r2SCAN + SOC gives hole-type charge carriers in CdMgTe2 in Pmc21 a 300 K Seebeck coefficient when doped to 1e+18 carriers per cubic centimeter of 505 μV K⁻¹, a 300 K Seebeck coefficient when doped to 1e+19 carriers per cubic centimeter of 313 μV K⁻¹, a 300 K Seebeck coefficient when doped to 1e+20 carriers per cubic centimeter of 145 μV K⁻¹ and a 300 K Seebeck coefficient when doped to 1e+21 carriers per cubic centimeter of 38 μV K⁻¹.
r²SCAN predicts that GeLi2S4Zr in P2/m has an energy separation ΔE to the next valence band of 1.44 eV.
r2SCAN+U predicts that double perovskite Ba2NiO6Os has a modulus of rigidity of 67.2 GPa, a modulus of elasticity in tension of 175 GPa, a Poisson's coefficient ν of 0.30, a theoretical density of 7.88 g/cc, a bulk modulus under hydrostatic loading of 146 GPa and a universal anisotropy of 0.52.
r2SCAN+rVV10 predicts that the 121Sb Mössbauer spectrum of S4Sb2Sr in Cmcm has a Sb Mössbauer isomer shift with respect to InSb of -8.29 mm/s, a Sb quadrupole coupling constant of 1.83 mm/s, a Sb-site Vzz of -4.17 ×10²¹ V/m² and an antimony electric field gradient (EFG) asymmetry parameter of 0.17.
r2SCAN with HSE06 band edges gives Cr_Cu in AlCuGeS4 in I-4 (remark: further charges may be stable) a charge-state transition level (0/+) referenced to the VBM of 1.40 eV, a charge-state transition level (0/+) under the CBM of 1.58 eV, a charge-state transition level (−/0) referenced to the VBM of 2.79 eV and a charge-state transition level (−/0) under the CBM of 0.18 eV.
r²SCAN predicts that BiS6Sc3 in P21/m (temperature: 300 K) has a median mean free path of heat carriers of 5.3 nm, a v_median of heat-carrying phonons of 1.9 km/s and a median lifetime of heat-carrying phonons of 2.8 ps.
r²SCAN predicts that CaNi in Pnma has a ΔEf of -0.07 eV atom⁻¹.
r²SCAN predicts that V4Cr2C3As3 in C2/c has a first-neighbor distance r(V–C) of 2.05 Å, a first-neighbor distance r(Cr–C) of 2.07 Å and a first-neighbor distance r(Cr–As) of 2.49 Å.
r²SCAN gives Ac5O12Ru2 in C2/m an E above hull of 0.0 meV per atom, a cohesive energy of the solid of 6.26 eV atom⁻¹, a theoretical density of 8.05 g/cc and an E_form (SOC) of -2.870 eV atom⁻¹.
r²SCAN gives OP2Zr6 in C2/m a plasma frequency of 2.81 eV, a root-mean-square Fermi velocity of 3.24 ×10⁵ m/s, an interconnect figure of merit ρλ of 21.6 ×10⁻¹⁶ Ω m², a minimum plasma frequency of 1.93 eV, a max. plasma freq. of 3.20 eV and a product of resistivity and electron mean free path along the most favourable axis of 17.2 ×10⁻¹⁶ Ω m².
GGA-PBEsol gives InGaBi2 in Ama2 an energy relative to the ordered I-42d structure of 5.882 meV per atom.
PET-OMAD-S (machine-learned potential) gives CdO in R3m a min. optical phonon freq. at Γ (imag. as negative) of 34.18 cm⁻¹.
r²SCAN predicts that Mg2YZn2 in I4/mmm has a small-sphere absorption in water over the 400–700 nm range of 23 μm²/μm³ and a small-sphere absorption in water over the 700–1350 nm range of 5.1 μm²/μm³.
r²SCAN predicts that Cu2La3Rh2Si4 in Immm has a ΔEf of -0.88 eV atom⁻¹.
PBEsol+U predicts that AuGdOSe in P4/nmm (remark: doubtful: the gap is so narrow that the bands may be inverted) has a directionally averaged hole effective mass (harmonic mean) of 0.249 m0.
r²SCAN gives F17La5Sr in Cm an average Bader volume of Sr of 16.4 Å3, an average Bader volume of La of 17.2 Å3 and an average Bader volume of F of 13.3 Å3.